Simulation summary

* PuHfO3 in Pnma: DFT (r2SCAN) valence-band separation E_v1 − E_v2 within the VBM spin channel 0.00 eV
* Nb2Mo3 in P4/mmm, no. 123: DFT (r2SCAN) Nb 4d partial density of states at the Fermi level per eV per Nb atom 0.40, Mo 4d partial density of states at the Fermi level per eV per Mo atom 0.52
* Tl4PbBi3 in I4/mmm, no. 139: DFT (r2SCAN) net magnetic moment μ 0.00 μ_B/atom
* BiHgTeI in P3m1: r²SCAN+rVV10 effective hole mass parallel to the ab plane 1.3 m₀, m_h* (∥ c) 0.45 m₀
* ordered Mg0.25Cd0.75S in P-43m, no. 215: DFT (r2SCAN) unit cell dimension a 5.822 angstrom, density 4.121 g/cm^3, mean nearest-neighbour distance 2.489 angstrom
* NbPd6In in P4/mmm, no. 123: DFT (r2SCAN) electric field gradient (EFG) V_zz at niobium nuclei 0.85 ×10²¹ V/m², electric field gradient asymmetry η at the niobium nucleus 0.00, abs(C_Q) for Nb 6.57 MHz, highest Nb NQR frequency 1.10 MHz, electric field gradient (EFG) V_zz at indium nuclei 1.23 ×10²¹ V/m², electric field gradient asymmetry η at the indium nucleus 0.00
* ZnP2S6 in C2/c, no. 15, Al incorporated on the Zn sublattice, in the growth regime where the defect forms most readily: r²SCAN with HSE06 band edges ΔH_f (E_F = E_VBM + E_g/2) 0.89 eV
* (100)-oriented BaMgAg surface in P4/nmm, no. 129, d_slab = 7.0 Å: hybrid DFT (HSE06) (remark: doubtful: it includes the strain energy of another functional's geometry) surface energy γ 0.50 J m⁻²